First-principles data

Crystal & Space group & Case & Theory & Remark & Result \\
\hline
Mn$_2$Fe$_3$Ni$_5$ & P4/mmm & - & r2SCAN meta-GGA & doubtful: it relaxed to a cell whose proportions differ from the given one's by over 8% & compression modulus 173 GPa \\
CaNi$_4$Sn$_2$ & I4/mcm & dilute Pd dopant & r2SCAN meta-GGA & it replaces Ni; with a chemical potential of -0.07 eV for the replaced atom & enthalpy of solution from the pure element -0.51 eV \\
Ga$_4$AlAs$_3$N$_2$ & C2 & pressure: 4 GPa & GLLB-SC & - & calculated minimum direct band gap 1.420 eV \\
SmCuPb & P63mc & - & HSE06 hybrid DFT & - & intrinsic thermopower at 300 K -13 uV/K; intrinsic thermopower at 600 K -22 uV/K; intrinsic thermopower at 900 K -27 uV/K \\
Cd2PCl2 & P21/c & - & the Bethe-Salpeter equation for an X-ray absorption spectrum (on r2SCAN's bands) & - & X-ray absorption cross section at the first maximum of the phosphorus K edge from the Bethe–Salpeter equation 0.41 Mb \\
AuInTe$_2$ & P1 & +0.8% equibiaxial strain in (001) & HSE06 hybrid DFT & - & cell volume per atom 34 Å^3/atom \\
ordered GaBr$_{1.5}$I$_{1.5}$ & P$\bar{6}$ & pressure: 3 GPa & SCAN+rVV10 & - & calculated minimum direct band gap 2.321 eV \\
V$_2$CrFe & Fm$\bar{3}$m & +1.5% shear, axes [110] and [001] & WC & - & density of states N(E) averaged over approximately E$_F$ ± 0.2 eV 0.499 states/eV per atom; average Fermi velocity 2.790 10⁵ m/s \\
Mg$_4$PdAu$_2$ & - & (0001)-oriented film, slab thickness of about 15 Å, indexed in the ordered cell, Mg atoms nearest the surface replaced with Ag & HSE06 hybrid DFT & - & calculated bandgap 0.0 eV \\
a-Ca$_{30}$La$_{44}$Ti$_{26}$ & - & - & r2SCAN meta-GGA & a learned potential made the glass; the alloy has partly unmixed & specific electrical resistance at 300 K (Kubo-Greenwood) 194 uOhm cm \\
LiSc$_2$NbO$_6$ & R3 & +4.5% equibiaxial strain in (0001) & HSE06+BSE & - & binding energy of the lowest zero-momentum exciton 1.003 eV; energy of the lowest optically active exciton 4.442 eV; RI at 589 nm (incl. excitons) 2.205 \\
RbBaUS$_4$ & I4mm & - & r2SCAN+rVV10 & - & Pugh's ratio B/G 2.44; longitudinal elastic wave velocity (v$_l$) 3.98 km/s; transverse elastic wave velocity v$_t$ 2.05 km/s; average sound velocity 2.30 km/s; Debye characteristic temperature 219 K; minimal lattice thermal conductivity (k$_{min}$) 0.46 W/(m·K) \\
Rb2TlZnCl5 & I4/mcm & - & HSE06 hybrid DFT & - & calculated lowest direct bandgap 5.18 eV; bandgap calculated with spin–orbit coupling (SOC) 4.74 eV; calculated E$_g$^dir (with SOC) 4.74 eV \\
Pd$_5$S$_2$ & C2/c & - & r2SCAN meta-GGA & - & Pd 4d orbital occupancy per atom 9.2; occupied Pd 4d band center relative to the Fermi level -2.70 eV; S 3p orbital occupancy per atom 4.3; occupied S 3p band center relative to the Fermi level -5.63 eV \\
C$_{13}$H$_6$F$_3$I$_2$N & P2$_1$2$_1$2$_1$ & pressure: 4 GPa & B1WC & - & calculated bandgap 2.8 eV \\
ScGaAl2N4 & P2/m & - & DFT (PBEsol) & - & lowest zone-centre optic mode frequency (negative when imaginary) 152.2 cm^-1; mean clamped-ion dielectric constant 7.391; directionally averaged lattice thermal conductivity κ$_L$ at 300 K 13.06 W/(m·K); directionally averaged lattice thermal conductivity at 300 K without isotope scattering 13.10 W/(m·K); n$_∞$ (orientational average) 2.719 \\